r2SCAN meta-GGA gives tetragonal intermetallic MnAu4 (I4/mmm) a plasma frequency of 6.35 eV, a rms Fermi velocity of 8.98 ×10⁵ m/s, a resistivity times mean free path of 11.5 ×10⁻¹⁶ Ω m², a lowest plasma frequency of 6.06 eV, a highest plasma frequency of 6.49 eV and a resistivity times mean free path along best axis of 10.7 ×10⁻¹⁶ Ω m². r2SCAN+U+rVV10 gives monoclinic MnHAsO4·H2O (P2_1) an electron effective mass of 0.48 electron masses. r2SCAN+rVV10 gives GeSi3 (P3m1) a volume of 20.6 Å³ per atom. r2SCAN meta-GGA predicts that beta-Nb2N (P-31m) has a unscreened plasma energy of free electrons of 3.90 eV, a least unscreened plasma energy over polarisations of 3.55 eV, a lowest plasmon of 14.42 eV, a sunlight absorbed by an opaque piece of 44 %, a daylight through a 10 nm film of 18 % and a width of hyperbolic range of 0.00 eV. r2SCAN meta-GGA gives tetragonal intermetallic Pd4Au5Zn (P4/mmm) a unscreened plasma energy of free electrons of 6.02 eV, a least unscreened plasma energy over polarisations of 5.71 eV, a plasmonic quality −ε1/ε2 at 633 nm of 0.64, a sunlight absorbed by an opaque piece of 32 %, a daylight through a 10 nm film of 29 % and a width of hyperbolic range of 0.00 eV. r2SCAN+rVV10 predicts that monoclinic thallium scandium neptunium sulfide (Tl2ScNpS4) (P2/m) has an energy above hull of 25 meV/atom, a cohesive energy of 4.80 eV/atom, a density of 6.81 g/cm³ and a formation energy with spin-orbit coupling of -1.450 eV/atom. r2SCAN+rVV10 predicts that monoclinic MnTe2S6 (C2/m) (T = 300 K) has a cubic forces at classical thermal displacements percent of harmonic of 17, a four phonon percent of heat carrying phonons scattering of 11 and a tunnelling percent of conductivity of 6. r2SCAN meta-GGA gives tetragonal intermetallic Zn11In (I4_1/amd) a colour CIELAB (L*) of 93, a colour CIELAB (a*) of 0.00, a colour CIELAB (b*) of 0.00 and a colour CIELAB (C*) of 0.00. r2SCAN+rVV10 predicts that monoclinic rubidium palladium neptunium selenide (RbPdNpSe3) (P2_1/m) has a magnetic moment of 0.00 μB per atom. r2SCAN meta-GGA predicts that tetragonal intermetallic FeRhIr2 (I4/mmm) has a states at the Fermi level of 0.71 per eV per atom. HSE06 hybrid DFT predicts that tetragonal intermetallic NiZnGa (P4_2/mmc) has a lowest optical phonon at the zone centre (negative if imaginary) of 75.55 cm⁻¹. HSE06+D3 predicts that rhombohedral Sb2Se2Te (R3m) (+3.6% shear, axes [11-20] and [0001]) has a theoretical band gap of 0.64 eV. HSE06 hybrid DFT predicts that the Si 2p3/2 XPS peak of orthorhombic ruthenium silicide (Ru2Si3) (Pbcn) has a binding energy from the valence band top of 99.40 eV. r2SCAN+rVV10 shifted to the HSE06 gap predicts that triclinic C20H24N2O6S2 (P-1) has an onset of direct absorption at 1 per μm of 5.10 eV, a theoretical onset above band gap of 0.24 eV, an onset of direct absorption at 10 per μm of 5.20 eV, a direct absorption at 589 nm of 0.00 per μm and an efficiency of an ideal solar cell 0.5 μm thick by direct absorption of 0.0 %. r2SCAN meta-GGA predicts that rhombohedral sodium barium iridium oxide (NaBa3IrO6) (R-3c) has a magnetic moment of 0.00 μB per atom. r2SCAN meta-GGA predicts that monoclinic intermetallic PdAu8Al2 (C2/m) has an interband ε2 (3 eV) of 8.2 and an interband ε2 (5 eV) of 5.4. r2SCAN + spin-orbit coupling gives HfTi3Mn2 (P4/mmm) a spin magnetisation of 0.29 T. r2SCAN+U predicts that a (0 0 1)-oriented surface of tetragonal vanadium oxide (VO2) (P4/ncc) (VO2-terminated, with VO2 beneath, from the bulk band edges) has a surface ionization energy of 5.47 eV. HSE06 hybrid DFT predicts that Si-site Al in non-crystalline Hf16.67O66.67Si16.67 (averaged over sites) (remark: this method missed its lab check; a learned potential made the glass; only 2 of 6 sites gave a value) has a vertical level above valence band (charge -1 to 0) of 0.04 eV and a vertical level below conduction band (charge -1 to 0) of 5.92 eV. r2SCAN+rVV10 shifted to the HSE06 gap predicts that KLuGeSe3 (P21/m) has a refractive index at 589 nm (at 20° from c) of 2.58, a refractive index at 589 nm (at 39° from a) of 2.71 and a refractive index at 589 nm (along b) of 4.47. HSE06 + spin-orbit coupling predicts that SrCa3Sn2 (Pmc21) has a undoped Seebeck coefficient with scattering by density of states (300 K) of -476 μV/K, a undoped Seebeck coefficient with scattering by density of states (600 K) of -141 μV/K and a undoped Seebeck coefficient with scattering by density of states (900 K) of -60 μV/K. r2SCAN meta-GGA predicts that fingerite (Cu11V6O26) has a rms displacement at 298 K (Cu, a) of 0.103 Å, a rms displacement at 298 K (Cu, b) of 0.095 Å, a rms displacement at 298 K (Cu, c) of 0.071 Å, a rms displacement at 298 K (V, a) of 0.074 Å, a rms displacement at 298 K (V, b) of 0.075 Å and a rms displacement at 298 K (V, c) of 0.066 Å. HSE06 hybrid DFT gives a (1 0 0)-oriented surface of tetragonal intermetallic Sc2ZrIn (I4/mmm) (film 13.1 angstroms in thickness) (remark: doubtful: it includes the strain energy of another functional's geometry) a surface energy of 1.44 J/m². r2SCAN meta-GGA gives orthorhombic Li2CdSiO4 (Pmn2_1) a strongest Raman line of 323 cm-1, a strongest Raman line percent of area of 27, a strongest Raman line efficiency of 45 ×10⁻⁹ per cm per sr, a total Raman efficiency of 170 ×10⁻⁹ per cm per sr and a mean electronic permittivity of 3.05.